DFT results

At the HSE06 with spin–orbit coupling level, ZnTe/MgS0.9375Se0.0625 on Zn0.5625Cd0.4375Se(001) shows an electron barrier from ZnTe into MgS₀.₉₃₇₅Se₀.₀₆₂₅ of -0.275 eV, a hole barrier from ZnTe into MgS₀.₉₃₇₅Se₀.₀₆₂₅ of 2.41 eV, a calculated energy gap of ZnTe of 2.02 eV and a calculated energy gap of MgS₀.₉₃₇₅Se₀.₀₆₂₅ of 4.15 eV.
According to r2SCAN with spin–orbit coupling, free holes in Cd₅Te₄S (R3m, no. 160) (remark: The undoped crystal's own electrons and holes change the coefficient by 10 μV/K or more up to 10¹⁸ per cm³ at 600 K and up to 10¹⁹ at 900 K, and the second set's often at heavier doping and lower temperature too. Those values hang on the gap, and on giving electrons and holes the same relaxation time. r2SCAN usually makes a gap too narrow. HSE06 gives these bands a gap of 0.84 eV) has a maximum power factor per unit relaxation time (PF/τ) at 600 K of 10 ×10¹⁰ W/(m K² s) and a maximum power factor per unit relaxation time (PF/τ) at 900 K of 20 ×10¹⁰ W/(m K² s).
At the r2SCAN+rVV10 level, AgIn3P2Se2 (P-4m2) shows an incompressibility of 61 GPa.
At the r2SCAN level, Sr₂Mn₂O₄Se (Pnma, no. 62) (at 600 K) shows an a-axis phonon thermal conductivity κph of 2.2 W m-1 K-1, a lattice contribution to the b-axis thermal conductivity of 1.8 W m-1 K-1 and a LTC along the c-axis of 1.3 W m-1 K-1.
According to r2SCAN+U, FeGaIrO₆ (P-31c, no. 163) (at 300 K) has a frequency at which the normalised accumulated lattice thermal conductivity for 100 nm crystallites reaches 50% of 83 1/cm and a frequency at which the normalised accumulated lattice thermal conductivity for 100 nm crystallites reaches 90% of 244 1/cm.
According to r2SCAN, Nb₇Co₆ (R-3m, no. 166) has an average Bader charge of Nb of 0.64 e and an average Bader charge of Co of -0.75 e.
According to HSE06, YbDS (Yb₂Si₂O₇) (C2/m, no. 12) has a calculated direct gap Eg^dir of 4.80 eV.
At the r2SCAN+rVV10 level, amorphous Si42Ti32Ge26 oxide (remark: a learned potential made the glass; this method failed its lab check; its conductivities tend to be low) shows a 600 K thermal conductivity by the Allen-Feldman (AF) method of 0.938 W m-1 K-1.
At the r2SCAN+rVV10 level, CsRb₂Ge₂Cl₇ (C2/m, no. 12) shows an atomic volume of 31 Å³/atom.
At the r2SCAN level, SrYGa₃ (Cmcm, no. 63) (remark: metallic, and in good metals electrons carry most of the heat) shows a bulk/shear modulus ratio of 1.50, a compressional wave velocity of 4.61 km/s, a transverse wave speed cT of 2.74 km/s, an average sound speed v_avg of 3.03 km/s, a TD of 310 K and a κph,min of 0.66 W m-1 K-1.
According to r2SCAN with spin–orbit coupling, n-type carriers in Ag₂CuVTe₄ (P-42m, no. 111) (remark: The undoped crystal's own electrons and holes change the coefficient by 10 μV/K or more up to 10¹⁹ per cm³ at 600 K and up to 10²⁰ at 900 K, and the second set's often at heavier doping and lower temperature too. Those values, of which some even have their sign reversed, hang on the gap, and on giving electrons and holes the same relaxation time. r2SCAN usually makes a gap too narrow) has a thermoelectric power at 600 K and a carrier density of 1e+18 cm⁻³ of 192 μV K⁻¹, a thermoelectric power at 600 K and a carrier density of 1e+19 cm⁻³ of -528 μV K⁻¹, a thermoelectric power at 600 K and a carrier density of 1e+20 cm⁻³ of -405 μV K⁻¹ and a thermoelectric power at 600 K and a carrier density of 1e+21 cm⁻³ of -216 μV K⁻¹.
At the r2SCAN with HSE06 band edges level, interstitial Sn in RbSn2(PO4)3 (R-3) (remark: further charges may be stable) shows a zero-phonon line for electron capture in charge state +4 of 4.67 eV, a reorganization energy for electron capture by the q = +4 defect of 1.58 eV, a ⟨ħω⟩ (e⁻ capture, initial q = +4) of 64 meV, a lower bound to the Huang-Rhys S factor for electron capture at a centre in charge state +4 of 24.8, a classical activation energy for non-radiative electron capture by a centre of charge +4 of 1.51 eV and a luminescence band maximum for radiative capture of an electron by the defect with charge +4 of 3.09 eV.
At the r2SCAN level, Co₅Ir₃ (Cmmm, no. 65) (remark: metallic, and in good metals electrons carry most of the heat) shows a bulk/shear modulus ratio of 2.16, a compressional wave velocity of 5.18 km/s, a transverse wave speed cT of 2.77 km/s, an average sound speed v_avg of 3.10 km/s, a TD of 397 K and a κph,min of 1.1 W m-1 K-1.
At the r2SCAN+rVV10 level, the cubic NaCl (100)/cubic ScN (100) interface shows a work of separation per unit area of 0.327 J m⁻², a shortest nearest-neighbor distance across the interface of 2.73 Å and an interface dipole potential of -0.499 eV.
At the DD-RSH-CAM level, MgY₂O₄ (Cmce, no. 64) shows a calculated direct band gap of 6.935 eV.
At the r2SCAN level, Ti₂PdPtSn₂ (Pm, no. 6) shows a m*h,b of 1.3 mₑ, a hole effective mass along [100] of 1.3 mₑ and a hole effective mass perpendicular to the ab plane of 1.6 mₑ.
At the phonons alone in r2SCAN, at 300 K level, Y₂Ni₂In (Cmmm, no. 65) shows an electron mean free path at 300 K of 8.57 nm and a r2SCAN electron-phonon resistivity at 300 K, SOC-corrected where applicable of 17.48 μΩ·cm.
At the HSE06 level, Co₂Fe₃Sn(PO₄)₆ (P1, no. 1) shows a calculated direct gap Eg^dir of 1.04 eV.
At the r2SCAN level, Ca₂Rh₅AlSi₂ (P4/mbm, no. 127) shows a volume-specific absorption cross-section σ_abs/V of a small sphere in H₂O (400–700 nm) of 20 μm²/μm³ and a volume-specific absorption cross-section σ_abs/V of a small sphere in H₂O (700–1350 nm) of 6.1 μm²/μm³.
Experiment gives CuCl (F-43m) a band gap of 3.4 eV (sphalerite, 4.2 K, direct). At the HSE06 level, zinc-blende cuprous chloride shows a calculated VBM–CBM gap of 2.4 eV.
Measurements on CoCl2 (R-3m) find a formation enthalpy of -313 kJ/mol (CdCl2 type). At the PBEsol level, CdCl2-type cobalt dichloride shows an E_form of -0.6 eV per atom.
According to PET-MAD-S 1.6 (machine-learned potential), a Ga-on-Al substitution (13-fold site) in Ti₆Ir₇Al₁₆ (Fm-3m, no. 225) (1 in 16) has a ΔE_sub of 0.6 eV.
According to r2SCAN, a Re-on-W substitution adjacent to a vacancy on the W sublattice in 2H-tungsten(IV) selenide has an ε(0/-) − Ev of 0.32 eV and an ε(-/2-) − Ev of 0.78 eV.
According to r2SCAN, CsK4Ag3F12 (Im-3) has a dNN(Ag–F) of 2.02 Å, a dNN(K–F) of 2.58 Å and a dNN(Cs–F) of 3.38 Å.